DFT results

PBEsol run on Ni2CuAl (I4/mmm) finished: volume of the unit cell = 89.54 Å³, number of atoms in the cell = 8, volume per atom = 11.19 Å³
r2SCANh run on Pb4Sn2VSbO13 (P21) finished: volume of the unit cell = 580.0 Å³, number of formula units Z = 2, volume per atom = 13.81 Å³
MACE-MPA-0 (machine-learned potential) run on hafnium nitride (HfN) (P6₃/mmc, hexagonal) finished: volume of the unit cell (Z = 2) = 47.90 Å³
r2SCAN+rVV10 run on thallium actinium silver sulfide (TlAc₂AgS₄) (Cmcm, orthorhombic) finished: volume of the unit cell = 918.1 Å³, number of atoms in the cell = 32
PBEsol run on magnesium lanthanum niobium oxide (Mg₂LaNbO₆) (C2/m, monoclinic) finished: volume of the unit cell = 266.9 Å³, number of atoms in the cell = 20, volume per atom = 13.34 Å³
r2SCAN+U run on zinc iron oxide (Zn₂FeO₃) (I4̄m2, tetragonal) finished: volume of the unit cell (12 atoms) = 144.2 Å³
r²SCAN run on gallium iron nitride (GaFeN₈) (P1̄, triclinic) finished: volume of the unit cell (10 atoms) = 79.36 Å³
MACE-MPA-0 (machine-learned potential) run on Ni-Ag compound Ni₇Ag₂ (P6̄2m, hexagonal) finished: volume of the unit cell (Z = 1) = 114.5 Å³